Crystal	Space group	Method	Remark	Result
In4ScN5	Pnnm	DFT-r2SCAN	-	cell volume 618.0 Å³; number of formula units Z 4
Co2MnY2	Immm	DFT-HSE06	doubtful	cell volume (Z = 2) 211.9 Å³